DFT results

V_La^0 in fcc La (under lanthanum-rich conditions) was studied in r²SCAN, where its E_f equals 1.42 eV.

Within r²SCAN+rVV10, V_Se^0 in Bi8K2Se13 (#12) (under selenium-rich conditions) is found to have an E_f of 1.75 eV.

Se_Te^0 in RbCsTeSe (#156) (vs. pure elements, 36 atoms/cell) was studied in r²SCAN (remark: doubtful: it includes the strain energy of another functional's geometry), where its E_f equals -0.20 eV.

Vac_O^0 (site 6 of 6) in VTi3O6 (#6) (vs. pure elements, 30 atoms/cell) was studied in r²SCAN (remark: doubtful: it includes the strain energy of another functional's geometry), where its E_f equals 5.91 eV.

A neutral Sb-on-Bi antisite in Ca4Bi2Sb (I-42d) (28-atom cell, from the pure elements) was studied in SCAN (remark: doubtful: it includes the strain energy of another functional's geometry), where its E_f equals -0.28 eV.

V_Te^0 in Hg5TeS4 (#156) (Wyckoff position 1a at (0, 0, 0.66), Te-rich limit) was studied in r²SCAN+rVV10, where its E_f equals 0.63 eV.

A neutral Pd vacancy (site 4 of 4) in Ti2NbPd9 (P4/mmm) (48-atom cell, from the pure elements) was studied in SevenNet-0 (machine-learned potential), where its E_f equals 1.60 eV.

A neutral Ti interstitial in spinel CdIn2O4 (Fd-3m) (28-atom cell, from the pure elements) was studied in PBEsol (remark: doubtful: a label or description may not fit the structure that was computed), where its E_f equals 0.39 eV.

H_i^0 in CuMoZr2 (#225) (vs. pure elements, 32 atoms/cell) was studied in WC (remark: doubtful: it includes the strain energy of another functional's geometry), where its E_f equals -0.48 eV.

Within r²SCAN, V_Mo^0 in MoW3 (#225) (under molybdenum-rich conditions) is found to have an E_f of 3.41 eV.

Within r²SCAN, a neutral N vacancy in V4Ga2N (I41/amd) (N-rich) is found to have an E_f of 2.79 eV.

Within PBEsol, a neutral Sn-on-Si antisite (next to 1 Ge, 2 Si and 1 Sn) in Si5Ge4Sn (C2) (40-atom cell, from the pure elements) is found to have an E_f of 0.33 eV.

Within PET-OMat-S (machine-learned potential), V_Co^0 (next to 8 Ga) in Ga3ZnCo4 (#123) (vs. pure elements, 32 atoms/cell) is found to have an E_f of 0.52 eV.

Within r²SCAN, V_Bi^0 (5-fold site) in Ba2GeBi5 (#107) (vs. pure elements, 32 atoms/cell) is found to have an E_f of 0.34 eV.

V_In^0 in In8CuAg3 (#89) (vs. pure elements, 24 atoms/cell) was studied in PET-OMAD-S (machine-learned potential), where its E_f equals 0.69 eV.

Within mBEEF, Ar_i^0 in Mg15Sb (#187) (supercell size: 48 atoms, chemical potential limit: Sb-rich) is found to have an E_f of 4.85 eV.